Calculated properties

La2SiAs [Cmcm]
functional: r2SCAN+rVV10
absorption cross section per unit volume of a small sphere in water from 400 to 700 nm: 12 μm²/μm³
absorption cross section per unit volume of a small sphere in water from 700 to 1350 nm: 6.6 μm²/μm³

one-dimensional long-period superstructure PdCu₃ [P4/mmm, no. 123]
functional: r2SCAN meta-GGA
absorption cross section per unit volume of a small sphere in water from 400 to 700 nm: 21 μm²/μm³
absorption cross section per unit volume of a small sphere in water from 700 to 1350 nm: 4.3 μm²/μm³

CoNi₅ [P4/mmm, no. 123]
functional: r2SCAN meta-GGA
absorption cross section per unit volume of a small sphere in water from 400 to 700 nm: 13 μm²/μm³
absorption cross section per unit volume of a small sphere in water from 700 to 1350 nm: 3.6 μm²/μm³

ZrTaB2 [Amm2]
functional: r2SCAN meta-GGA
absorption cross section per unit volume of a small sphere in water from 400 to 700 nm: 14 μm²/μm³
absorption cross section per unit volume of a small sphere in water from 700 to 1350 nm: 4.9 μm²/μm³

Y₂PO [Pmmn, no. 59]
functional: r2SCAN meta-GGA
absorption cross section per unit volume of a small sphere in water from 400 to 700 nm: 11 μm²/μm³
absorption cross section per unit volume of a small sphere in water from 700 to 1350 nm: 10 μm²/μm³

YScCu [Pnma, no. 62]
functional: r2SCAN meta-GGA
absorption cross section per unit volume of a small sphere in water from 400 to 700 nm: 21 μm²/μm³
absorption cross section per unit volume of a small sphere in water from 700 to 1350 nm: 5.4 μm²/μm³

Sr₂Ir₂In₃ [C2/m, no. 12]
functional: r2SCAN meta-GGA
absorption cross section per unit volume of a small sphere in water from 400 to 700 nm: 19 μm²/μm³
absorption cross section per unit volume of a small sphere in water from 700 to 1350 nm: 6.3 μm²/μm³

Ba₄Pd [I4/mmm, no. 139]
functional: r2SCAN+rVV10
absorption cross section per unit volume of a small sphere in water from 400 to 700 nm: 42 μm²/μm³
absorption cross section per unit volume of a small sphere in water from 700 to 1350 nm: 9.0 μm²/μm³

BaGaBi2 [P4/mmm]
functional: r2SCAN+rVV10
absorption cross section per unit volume of a small sphere in water from 400 to 700 nm: 16 μm²/μm³
absorption cross section per unit volume of a small sphere in water from 700 to 1350 nm: 3.2 μm²/μm³

NiPdPtAu [P4mm, no. 99]
functional: r2SCAN meta-GGA
absorption cross section per unit volume of a small sphere in water from 400 to 700 nm: 16 μm²/μm³
absorption cross section per unit volume of a small sphere in water from 700 to 1350 nm: 3.5 μm²/μm³

AuSb3 [R-3m]
functional: r2SCAN+rVV10
absorption cross section per unit volume of a small sphere in water from 400 to 700 nm: 4.5 μm²/μm³
absorption cross section per unit volume of a small sphere in water from 700 to 1350 nm: 1.3 μm²/μm³

Co5Si [P4/mmm]
functional: r2SCAN meta-GGA
absorption cross section per unit volume of a small sphere in water from 400 to 700 nm: 15 μm²/μm³
absorption cross section per unit volume of a small sphere in water from 700 to 1350 nm: 4.7 μm²/μm³

Ca₃Ga₉Ge₂ [Immm, no. 71]
functional: r2SCAN meta-GGA
absorption cross section per unit volume of a small sphere in water from 400 to 700 nm: 11 μm²/μm³
absorption cross section per unit volume of a small sphere in water from 700 to 1350 nm: 3.6 μm²/μm³

Ti2V4Si3C3 [C2/c]
functional: r2SCAN meta-GGA
absorption cross section per unit volume of a small sphere in water from 400 to 700 nm: 13 μm²/μm³
absorption cross section per unit volume of a small sphere in water from 700 to 1350 nm: 6.5 μm²/μm³

LaPtAl₄Ge₂ [R3̄m, no. 166]
functional: r2SCAN meta-GGA
absorption cross section per unit volume of a small sphere in water from 400 to 700 nm: 14 μm²/μm³
absorption cross section per unit volume of a small sphere in water from 700 to 1350 nm: 4.7 μm²/μm³

Sc₃Rh₂Ge₃ [Cmcm, no. 63]
functional: r2SCAN meta-GGA
absorption cross section per unit volume of a small sphere in water from 400 to 700 nm: 14 μm²/μm³
absorption cross section per unit volume of a small sphere in water from 700 to 1350 nm: 5.3 μm²/μm³